First-principles data

crystal; space group; case; method; remark; result
cubic Er₆Cu₁₆Al₇; Fm-3m, cubic; -; r²SCAN; -; "electron–phonon coupling constant λ 0.29; percentage of the electron-phonon coupling constant λ from the three lowest branches 9 %; T_c (superconducting, no 4f moments) 0.00 K; superconducting critical temperature T_c in anisotropic theory with 4f magnetism ignored 0.00 K; Sommerfeld constant γ including the electron-phonon factor (1 + λ) 35 mJ/(K² mol of formula units); spin-summed density of states at the Fermi energy 0.39 per eV per atom"
Ca₃BiN(110) covered by AlSb(110); -; -; r2SCAN+rVV10; -; smallest cross-interface atomic separation 3.00 angstrom
tetragonal Cu₂AuAsSe₄; I-42m, tetragonal; -; r²SCAN; -; "mean Bader atomic volume of copper 15.0 Å³; mean Bader atomic volume of gold 26.0 Å³; mean Bader atomic volume of arsenic 19.8 Å³; mean Bader atomic volume of selenium 26.3 Å³"
a-Si₃₃.₃₃O₆₆.₆₇; -; interstitial Fe (Feᵢ), mean over sites, Fermi level at the valence band's top, against bcc Fe; r²SCAN; "the same calculation in HSE06 failed its lab check; a learned potential made the glass"; "formation energy in charge state +2 -2.23 eV; formation energy in charge state +1 -0.21 eV; formation energy in charge state 0 3.63 eV"
monoclinic Ti₂Mn₄Al₃C₃; C2/c, monoclinic; -; r²SCAN; -; "fractional change in magnetic moment per fractional change in volume 1.71; K 127 GPa"
monoclinic V₅C₂(041) surface; C2/m, monoclinic; -; r²SCAN; -; γ_surf 2.9 J/m²
monoclinic zirconium dioxide; P2₁/c, monoclinic; substitutional Hf on the Zr site next to substitutional Sc on the Zr site (Hf_Zr–Sc_Zr); HSE; the host may rearrange around Sc_Zr(+1); binding energy of the complex (positive if bound) for (Hf_Zr-Sc_Zr)•• formed from Hf_Zr× + Sc_Zr• + h⁺ -0.03 eV
amorphous Ta70Ba17Ge13 oxide; -; -; r2SCAN+rVV10; a learned potential made the glass; "mass density 6.935 g cm⁻³; E 78.6 GPa; average number of nearest neighbors per cation 6.00; average bond length 2.161 angstrom; formation energy per atom -2.95 eV atom⁻¹"
orthorhombic SrAg₂ZnAl; Imm2, orthorhombic; -; r²SCAN; -; "Im ε_inter at ħω = 3 eV 4.3; Im ε_inter at ħω = 5 eV 4.3"
Ta0.5Ti0.5B2; P6/mmm; random alloy; r²SCAN; -; "average first-neighbour Ta–B interatomic distance 2.41 angstrom; average first-neighbour Ti–B interatomic distance 2.39 angstrom"
Tl2MnAuBr6; P1; -; r2SCAN+U+rVV10 shifted to the HSE06 gap; -; "refractive index for 589 nm light polarised at an angle of 30° to the a-axis 1.71; refractive index for 589 nm light polarised at an angle of 36° to the b-axis 2.02; principal index of refraction at λ = 589 nm with vibration direction 49° from c 2.20"
monoclinic PbCu₂O₂(11-1) surface; C2/c, monoclinic; -; r2SCAN+U; -; γ_surf 0.5 J/m²
orthorhombic Rh₃IrAl₄; Pmmm, orthorhombic; -; r²SCAN; -; average volume per atom 13 Å3/atom
Ca(111)/Al-terminated 211 MAX-type V₂AlC(0001); -; -; r2SCAN+rVV10; -; "separation work 1.79 J/m²; min(W_sep, 2γ_metal) 1.12 J/m²; wetting angle θ 0 degrees; interfacial separation 2.58 angstrom"
tetragonal ordered InSb₀.₅P₀.₅; I-42d, tetragonal; -; r2SCAN+rVV10; -; "percentage change in lattice constant a for a volume change of 1% 0.33; percentage lattice strain Δc/c at 1% volume dilatation 0.33"
rhombohedral YNi₂Al; R-3m, rhombohedral; -; r²SCAN; -; DOS at the Fermi level 0.61 per eV per atom
triclinic Li₇PaO₆; P1, triclinic; -; r2SCAN shifted to the HSE06 gap; -; "threshold energy for direct absorption of 1 per micrometer 5.72 eV; calculated absorption onset energy minus bandgap 0.19 eV; threshold energy for direct absorption of 10 per micrometer 6.46 eV; direct optical absorption coefficient α at λ = 589 nm 0.00 per μm; η_max of an ideal 0.5 μm thick solar cell (direct transitions only) 0.0 %"
tetragonal Ba₃Hf₂O₇; I4/mmm, tetragonal; substitutional Nb on the Hf site (Nb_Hf); r2SCAN with HSE06 band edges; further charges may be stable; "E(0/-) - E_VBM 4.49 eV; E(-/2-) - E_VBM 4.83 eV"
Ba3Ag4In2; C2/m; -; r²SCAN; -; "Im ε_inter at ħω = 0.5 eV 72; Im ε_inter at ħω = 0.75 eV 47; Im ε_inter at ħω = 1 eV 32; Im ε_inter at ħω = 1.25 eV 26; Im ε_inter at ħω = 1.5 eV 17; Im ε_inter at ħω = 2 eV 11"
MgV2O2F6; C2; -; r2SCAN+U shifted to the HSE06 gap; -; "threshold energy for direct absorption of 1 per micrometer 3.27 eV; calculated absorption onset energy minus bandgap 0.02 eV; direct optical absorption coefficient α at λ = 589 nm 0.00 per μm; η_max of an ideal 0.5 μm thick solar cell (direct transitions only) 2.4 %"
hexagonal Zr₆RhGa₂; P-62m, hexagonal; -; r²SCAN; -; "V_zz(Rh) 18.3 ×10²¹ V/m²; (V_xx − V_yy)/V_zz at the Rh site 0.00; V_zz(Ga) 9.91 ×10²¹ V/m²; (V_xx − V_yy)/V_zz at the Ga site 0.00; magnitude of the Ga quadrupole coupling constant 41.0 MHz; position of the highest-frequency peak in the gallium NQR spectrum 20.5 MHz"
TiNiAs; Pnma; -; r²SCAN; -; "rms Fermi velocity √⟨v_F²⟩ 0.19 ×10⁶ m/s; ω_log 18 meV; α²F(ω)/ω-weighted RMS phonon energy 21 meV; Eliashberg function moment 2∫ω α²F(ω) dω 190 meV²; median phonon energy weighted by α²F(ω)/ω 18 meV; maximum phonon energy 38 meV"
rhombohedral CsIrCl₆; R-3m, rhombohedral; -; r2SCAN+rVV10; -; "μ_0M 0.10 T; electron spin polarisation at ε_F -100 %"
Fe2CrAl; F-43m; -; r²SCAN; -; ΔH_f 0.0 eV atom⁻¹